ZnBe$_{3}$Se$_{4}$ (I$\bar{4}$2m) by the Wannier-Mott model (on r2SCAN's masses and permittivity) (remark: by the Wannier-Mott model) -> calculated electron–hole binding energy counted in the optical gap E$_{opt}$ 0.08 eV